At the r²SCAN+rVV10 with HSE06 band edges level, hexagonal Ti2AlC(0001) on a cubic ZnTe(110) substrate (remark: this method failed a lab check: a barrier's change between two metals on one substrate) shows a Schottky barrier height for electrons of 0.77 eV and a Schottky barrier height for holes of 1.27 eV.